Calculated properties

crystal	space group	theory	remark	result
RbFeCl3	Pm-3m	r²SCAN	doubtful: the cells may be in different spin or electronic states, so their differences needn't come from the stated change	unit cell volume 119.8 Å³; number of atoms in the cell 5
BeHg3TeS3	Amm2	r²SCAN	-	cell volume 400.2 Å³; number of formula units Z 2
Ti2FeCu	No. 225	PBE	-	unit cell volume (16 atoms) 219.2 Å³; volume per atom 13.70 Å³
NbRhPtPd	No. 99	r²SCAN	-	volume of the conventional unit cell (Z = 1) 61.49 Å³
GdPd	No. 63	r2SCAN+D3	-	unit-cell volume (8 atoms) 178.9 Å³
ZnSiSbAs	No. 24	HSE06	-	unit-cell volume 392.1 Å³; number of formula units Z 4; volume per atom 24.51 Å³
CaLa(O2)2F	No. 8	r²SCAN	-	cell volume V 184.1 Å³; number of atoms in the cell 14
Sr2NiO3F	No. 129	PET-OMat-S (machine-learned potential)	-	volume of the unit cell 195.5 Å³; number of atoms in the cell 14
La2Y2O5Se	No. 164	r²SCAN	-	volume of the unit cell 169.2 Å³; number of atoms in the cell 10; volume per atom 16.92 Å³
Fe4CoAs4	No. 87	r²SCAN	-	cell volume V (18 atoms) 280.4 Å³
Na2FeO4	Cmcm	r2SCAN+U+rVV10	-	unit cell volume (28 atoms) 367.1 Å³
Mo2H3	No. 115	r²SCAN	-	unit cell volume (Z = 1) 40.10 Å³; volume per atom 8.020 Å³